Q: What does r2SCAN give for MgAu$_{2}$O$_{4}$ [P$\bar{4}$2c, tetragonal]?
A: The cell volume V (Z = 2) is 190.1 Å³.

Task: estimate the PBE result for Sc$_{3}$B$_{2}$N$_{5}$ [C2/m, monoclinic].
Answer: cell volume V 207.0 Å³, number of atoms in the cell 20 and volume per atom 10.35 Å³

Task: estimate the PBEsol result for Mg3In2Si3 [Immm].
Answer: cell volume V (Z = 2) 311.0 Å³

Task: estimate the PBEsol result for Ti3V3C4Si2 [P3m1].
Answer: cell volume V (12 atoms) 131.6 Å³ and volume per atom 10.96 Å³

Task: estimate the PBE result for LiNbO3-type MgSiO$_{3}$.
Answer: cell volume V (hexagonal axes, Z = 6) 260.1 Å³ and volume per atom 8.671 Å³

Task: estimate the r2SCAN result for LaGaTeO$_{6}$ [P$\bar{3}$1c, trigonal].
Answer: cell volume V 241.0 Å³ and number of formula units Z 2

Task: estimate the LDA result for HfV$_{2}$S$_{4}$Se$_{2}$ [P$\bar{3}$m1, trigonal] (remark: doubtful).
Answer: cell volume V (9 atoms) 162.9 Å³

Q: What does PBEsol give for Hf$_{2}$WSiC$_{4}$ [P3m1, trigonal]?
A: The cell volume V is 108.2 Å³ and the number of atoms in the cell is 8.

Task: estimate the r2SCAN result for SrBOF$_{3}$ [P2$_{1}$/c, monoclinic].
Answer: cell volume V (24 atoms) 277.4 Å³

Task: estimate the r2SCAN result for CaLaGa$_{3}$OS$_{6}$ [P2$_{1}$, monoclinic].
Answer: cell volume V (24 atoms) 527.5 Å³ and volume per atom 21.98 Å³

Task: estimate the r2SCAN result for MgAg3Sn [Cmcm].
Answer: cell volume V 378.0 Å³ and number of atoms in the cell 20

Q: What does PBE give for Ag3NO4 [P-43n]?
A: The cell volume V (Z = 2) is 207.8 Å³ and the volume per atom is 12.99 Å³.

Q: What does r2SCAN give for Ti$_{2}$NbTa$_{2}$C$_{5}$ [R3m, rhombohedral]?
A: The cell volume V (hexagonal axes) is 324.0 Å³, the number of formula units Z is 3 and the volume per atom is 10.80 Å³.

Task: estimate the PBEsol result for Ag2CdSnTe4 [I-42m].
Answer: cell volume V (16 atoms) 525.2 Å³

Q: What does revPBE give for monoclinic Bi$_{3}$FeMo$_{2}$O$_{12}$?
A: The cell volume V is 1077 Å³ and the number of atoms in the cell is 72.

Task: estimate the r2SCAN result for matlockite-type BaFCl.
Answer: cell volume V (Z = 2) 140.5 Å³

Task: estimate the PBEsol result for Cd$_{2}$SnS$_{3}$ [P$\bar{3}$m1, trigonal].
Answer: cell volume V 126.3 Å³ and number of atoms in the cell 6

Task: estimate the PBE result for BaRh [Pm-3m].
Answer: cell volume V (Z = 1) 53.06 Å³

Task: estimate the r2SCAN result for Zr2Co3Ir [R-3m].
Answer: cell volume V (hexagonal axes) 267.7 Å³ and number of atoms in the cell 18

Q: What does HSE06+D3 give for NaGeN [P63mc]?
A: The cell volume V (6 atoms) is 80.46 Å³ and the volume per atom is 13.41 Å³.

Q: What does SevenNet-l3i5 (machine-learned potential) give for Sr$_{2}$CN$_{2}$F$_{2}$ [P$\bar{3}$m1, trigonal]?
A: The cell volume V is 121.7 Å³ and the number of formula units Z is 1.

Task: estimate the HSE06 result for YCu$_{2}$Ga$_{2}$ [I4/mmm, tetragonal].
Answer: cell volume V (Z = 2) 172.1 Å³

Q: What does PBEsol give for Co$_{12}$Ag$_{3}$Pd [P$\bar{6}$m2, hexagonal]?
A: The cell volume V (Z = 1) is 191.0 Å³.

Task: estimate the MACE-MPA-0 (machine-learned potential) result for ordered KCl$_{0.5}$Br$_{0.5}$ [R$\bar{3}$m, rhombohedral].
Answer: cell volume V (hexagonal axes) 420.9 Å³, number of atoms in the cell 12 and volume per atom 35.08 Å³

Task: estimate the PET-OMat-S (machine-learned potential) result for Hf$_{2}$ZnN [Cmcm, orthorhombic].
Answer: cell volume V (Z = 4) 242.3 Å³

Task: estimate the PET-MAD-S 1.6 (machine-learned potential) result for cubic CdIn$_{2}$S$_{4}$.
Answer: cell volume V (Z = 8) 1297 Å³ and volume per atom 23.17 Å³

Task: estimate the MACE-MPA-0 (machine-learned potential) result for SrSnO$_{3}$ [P4/mbm, tetragonal].
Answer: cell volume V (10 atoms) 137.2 Å³ and volume per atom 13.72 Å³

Q: What does PBEsol give for Ti$_{2}$Co$_{3}$Si [P6$_{3}$/mmc, hexagonal]?
A: The cell volume V is 143.0 Å³, the number of formula units Z is 2 and the volume per atom is 11.92 Å³.

Task: estimate the r2SCAN result for InNbS2 [P63/mmc].
Answer: cell volume V (Z = 2) 162.8 Å³

Task: estimate the r2SCAN result for Hf2Au8Al [Immm].
Answer: cell volume V (Z = 2) 397.1 Å³

Task: estimate the PBEsol result for monoclinic lanthanum indium zinc telluride LaInZnTe3 [P21/m, no. 11].
Answer: cell volume V 400.7 Å³ and number of atoms in the cell 12

Q: What does r2SCAN+U give for CsCoF$_{4}$ [Pmma, orthorhombic]?
A: The cell volume V is 194.8 Å³ and the number of atoms in the cell is 12.